Calculated properties

According to r²SCAN, Cr₂Fe (Fmmm) has a net magnetic moment of 0.00 μB/atom. According to r²SCAN, Li₆TcO₆ (P1̄) has a net magnetic moment of 0.08 μB/atom.